Calculations on SrCa2O3 [No. 164] with r2SCAN meta-GGA yield a G of 72 GPa and a modulus of elasticity of 176 GPa.